{"formula": "MnNi3Zn4", "sg": "Immm", "xc": "r2SCAN meta-GGA", "real part of the dielectric function at 633 nm": -10, "imaginary part of the dielectric constant at a wavelength of 633 nm": 19}
{"formula": "BaPt₅Si₂", "sg": "Immm, No. 71", "xc": "r2SCAN meta-GGA", "real part of the dielectric function at 633 nm": -2.8, "imaginary part of the dielectric constant at a wavelength of 633 nm": 19}